Simulation summary

r²SCAN gives AgSbO3 (space group C2/m) a distance to the next valence band of 0.18 eV.

r2SCAN+rVV10 gives CsRbK2OBr2 (space group I4mm) a distance to the next valence band of 0.00 eV.

r²SCAN predicts that sodium lithium tetraborate (space group Fdd2, #43) has a distance to the next valence band of 0.00 eV.

r2SCAN+rVV10 gives C13H18O6 (space group C2, #5) a distance to the next valence band of 0.40 eV.